{"compound": "zincblende indium antimonide", "space_group": "No. 216", "method": "DFT (PBEsol)", "unit cell volume (8 atoms) [Å³]": 277.4}
{"compound": "Ni9Si2Zn", "space_group": "No. 123", "method": "DFT (PBEsol)", "unit-cell volume [Å³]": 126.5, "number of atoms in the cell": 12, "volume per atom [Å³]": 10.54}
{"compound": "WOsB4", "space_group": "P-6m2", "method": "DFT (r2SCAN)", "unit cell volume (Z = 1) [Å³]": 55.38}
{"compound": "Fe4SiTi3", "space_group": "No. 229", "method": "DFT (r2SCAN)", "cell volume (Z = 2) [Å³]": 191.2}
{"compound": "CaFe2O4-type NaO4Rh2", "method": "DFT (r2SCAN)", "unit cell volume (Z = 4) [Å³]": 293.2}
{"compound": "potassium triniobate (KNb3O8)", "space_group": "No. 59", "method": "DFT (r2SCAN)", "unit cell volume (24 atoms) [Å³]": 374.2}
{"compound": "SnGe7C4", "space_group": "P3m1", "method": "GFN1-xTB (tight binding)", "unit cell volume [Å³]": 197.8, "number of formula units Z": 1}
{"compound": "GaO9V3", "space_group": "No. 15", "method": "r2SCAN+U", "volume of the unit cell [Å³]": 779.5, "number of formula units Z": 4}